cubic Al6Ga6PdLa4 [Im-3m, #229] was studied in a learned potential, quasi-harmonic to first order, at constant pressure, on a structure that the potential relaxed and DFT didn't, where its MLIP-predicted specific heat at constant pressure at 300 K equals 410 J/(mol K).

Within DFT-r2SCAN, Mn3CoPt12 [P4/mmm] is found to have an energy above the convex hull of 3 meV atom⁻¹, a cohesive energy per atom of 5.58 eV per atom, a DOS at E_F of 0.76 per eV per atom, an unenhanced Sommerfeld coefficient γ of 28.6 mJ/(mol K²), a mass per unit volume of 17.94 g/cm3 and a spin-orbit-corrected formation energy per atom of -0.394 eV per atom.